WC run on TaNb3 in Fm-3m, No. 225 finished: conventional cell volume (16 atoms) = 283.4 Å³